DFT results

r2SCAN meta-GGA predicts that Ca2N in Fd-3m has a unit cell volume (Z = 16) of 1105 Å³.
r2SCAN meta-GGA predicts that AuAgF6 in P3 has a unit cell volume of 401.1 Å³ and a number of formula units Z of 3.